- Pt16 S15 Sn16 in R3: r²SCAN unit cell volume (hexagonal axes, 141 atoms) 2795 Å³, volume per atom 19.82 Å³
- N2 V1 Y1 in P6<sub>3</sub>/mmc: r²SCAN cell volume 88.86 Å³, number of atoms in the cell 8